| Crystal | Symmetry | Case | Functional | Remark | Result |
|---|---|---|---|---|---|
| orthorhombic ordered Hf$_{0.125}$Zr$_{0.625}$Ti$_{0.25}$ | No. 71 | - | r2SCAN | - | spectral reflectance R(λ) at 450 nm 57 %; spectral reflectance R(λ) at 550 nm 58 %; spectral reflectance R(λ) at 633 nm 60 %; spectral reflectance R(λ) at 650 nm 61 % |
| WMoRu4Ag2 | Amm2 | - | PET-OMAD-S (machine-learned potential) | - | lowest optical-branch frequency at the BZ center (negative for an imaginary mode) 54.22 cm-1 |
| Ca6N2Te3 | R-3c | - | r2SCAN+rVV10 | - | r.m.s. amplitude of thermal vibration of Ca along the c-axis at T = 298 K 0.096 Å; u$_{rms}$ of Ca perpendicular to c at 298 K 0.099 Å; r.m.s. amplitude of thermal vibration of N along the c-axis at T = 298 K 0.079 Å; u$_{rms}$ of N perpendicular to c at 298 K 0.093 Å; r.m.s. amplitude of thermal vibration of Te along the c-axis at T = 298 K 0.100 Å; u$_{rms}$ of Te perpendicular to c at 298 K 0.089 Å |
| rhombohedral ordered Sn$_{0.125}$Ge$_{0.875}$Te | No. 160 | point defect Fe$_{Ge}$, site 3a: 0 0 0.5 | r2SCAN+rVV10 with HSE06 band edges | - | number of unpaired electrons in the 0 charge state 4; number of unpaired electrons in the -1 charge state 3 |
| cubic calcium indium nitride Ca$_{6}$In$_{2}$N | No. 225 | - | r2SCAN | elastically unstable | C11 30.9 GPa; C12 36.6 GPa; C44 33.0 GPa |
| Pb8Tc2O11 | P4/nnc | - | r2SCAN | - | magnetic moment 0.00 μB/atom |
| tetragonal strontium manganese iridium silicide SrMnIrSi$_{2}$ | No. 119 | - | r2SCAN | - | formation energy per atom -0.69 eV atom⁻¹ |
| Ia$\bar{3}$ Gd$_{2}$O$_{3}$(110) with a Fm$\bar{3}$m LiI(100) overlayer | - | - | r2SCAN+rVV10 with HSE06 band edges | 4f levels left out | valence-band offset (LiI minus Gd$_{2}$O$_{3}$) 1.07 eV; conduction-band offset (LiI minus Gd$_{2}$O$_{3}$) 0.64 eV |
| orthorhombic titanium indium carbide Ti$_{3}$InC | No. 63 | - | r2SCAN | - | mean ε2 over 800–2500 nm (interband only, no Drude term) 22 |
| V10Fe | C2/m | - | r2SCAN | - | d ln M/d ln V 11.8; K 148 GPa |
| tetragonal barium zirconium nitride BaZrN$_{2}$ | No. 122 | - | r2SCAN | - | energy above hull (E$_{hull}$) 83 meV/atom; E$_{coh}$ 5.78 eV atom⁻¹; density ρ 5.48 g/cm3 |
| trigonal scandium vanadium oxide Sc$_{4}$V$_{2}$O$_{9}$ | No. 165 | - | r2SCAN+U | - | EFG V$_{zz}$ (V) 8.28 ×10²¹ V/m²; V-site field-gradient asymmetry parameter 0.02; modulus of the vanadium nuclear quadrupole coupling e²Qq/h 10.4 MHz; highest V NQR frequency 2.23 MHz |
| hexagonal intermetallic YMgAl | No. 194 | - | r2SCAN | - | electronic density of states at the Fermi level N(E$_{F}$) 0.26 per eV per atom |
| R-3m KHoS2(0001) on R-3c Al2O3(0001) | - | - | r2SCAN+rVV10 with HSE06 band edges | 4f levels left out | valence-band offset (KHoS$_{2}$ minus Al$_{2}$O$_{3}$) 2.63 eV; conduction-band offset (KHoS$_{2}$ minus Al$_{2}$O$_{3}$) -2.39 eV |
| Y2SnAs | Cmcm | - | r2SCAN+rVV10 | metallic, and in good metals electrons carry most of the heat | Pugh's ratio B/G 1.65; speed of longitudinal sound waves 4.81 km/s; transverse sound velocity 2.79 km/s; average acoustic velocity 3.09 km/s; Debye characteristic temperature 311 K; minimum lattice thermal conductivity κ$_{min}$ 0.66 W/(m K) |
| hexagonal intermetallic LuFe$_{2}$ | No. 194 | - | r2SCAN | - | density ρ 10.06 g/cm3; E$_{hull}$ (compound itself excluded from the hull) 20 meV/atom; E$_{coh}$ 4.60 eV atom⁻¹; electronic density of states at the Fermi level N(E$_{F}$) 0.97 per eV per atom |
| CaRhFeP2 | I-4m2 | - | PBEsol | - | average volume per atom 14.6 Å^3/atom |
| hexagonal lithium barium antimonide LiBaSb | No. 187 | - | rev-vdW-DF2 | - | lowest optical-branch frequency at the BZ center (negative for an imaginary mode) 77.24 cm-1 |
| rhombohedral Hf$_{2}$Nb$_{2}$Mn$_{6}$GaAl | No. 160 | - | r2SCAN+DMFT at 600 K with a fixed double counting | - | proportion of states on the magnetic ions at the poorer edge of the DMFT band gap, defined as 0 if the gap is absent or set by a broad band 0.00 % |
| Na2Sr4(O2)5 | P21/c | gap: G0W0 | G0W0@r2SCAN | - | calculated E$_{g}$^dir (G0W0, no excitonic effects) 6.16 eV |
| monoclinic gadolinium yttrium oxide GdY$_{3}$O$_{6}$ | No. 5 | - | r2SCAN | - | conduction-band effective mass along b 0.62 mₑ; m$_{e}$* perpendicular to that axis 0.63 mₑ |
| monoclinic PdTeO$_{3}$ | No. 11 | - | r2SCAN+rVV10 | - | m$_{h}$* along b 0.80 mₑ; hole effective mass m$_{h}$* at 9° to the [101] axis 2.5 mₑ; hole effective mass m$_{h}$* at 19° to the [10$\bar{1}$] axis 4.5 mₑ |
| wurtzite BeO | No. 186 | point defect Mg$_{Be}$, growth conditions most conducive to defect formation | r2SCAN with HSE06 band edges | further charges may be stable | formation energy ΔE$_{f}$ with the Fermi level at the center of the bandgap 1.33 eV |
| rhombohedral intermetallic Rb$_{2}$KAg$_{3}$Bi$_{2}$ | No. 166 | - | r2SCAN+rVV10 | - | shortest Ag–Bi bond length 2.80 Å; shortest Rb–Bi bond length 3.63 Å; shortest K–Bi bond length 4.03 Å |
| monoclinic CsAuICl | No. 8 | - | PBEsol | - | formation energy per atom -0.99 eV atom⁻¹ |
| hexagonal scandium iridium boride ScIr$_{4}$B | No. 191 | - | r2SCAN | - | bandwidth of hyperbolic dispersion 0.00 eV; mean ε2 over 800–2500 nm (interband only, no Drude term) 56 |
| Li4Si2H | Cmmm | (021) surface, ending in half a plane of Li over Li and Si | r2SCAN | - | surface energy σ 0.71 J m⁻² |
| cubic intermetallic Rh$_{2}$MnGa (111) | No. 225 | Rh termination above Ga and, on the other side, Mn termination above Rh | r2SCAN | - | average surface formation energy 2.24 J m⁻²; mean surface stress (f$_{xx}$ + f$_{yy}$)/2 (tension positive) 2.5 N/m |
| tetragonal intermetallic Cu$_{9}$Ga$_{2}$Al | No. 123 | - | r2SCAN | - | interband ε$_{2}$ at 3 eV 8.4; interband ε$_{2}$ at 5 eV 7.0 |
| TiIrPtAu | Pmmm | - | r2SCAN | without LO-TO splitting | maximum zone-center phonon frequency (no LO-TO splitting) 201 cm-1 |
| tetragonal magnesium gallium telluride MgGa$_{2}$Te$_{4}$ | No. 111 | - | PBEsol | - | onset energy of strong light absorption (abs. coeff. 10/μm) 1.744 eV; spectral reflectance at 589 nm 33.96 %; refractive index n (λ = 589 nm) 3.603; k (589 nm) 0.798; refractive index n (λ = 193 nm) 1.226; k (193 nm) 2.364 |
| HfSiO4 | I41/amd | F on O's site next to a vacancy of Hf | r2SCAN | - | (3-/1-) transition level above the valence band 1.00 eV |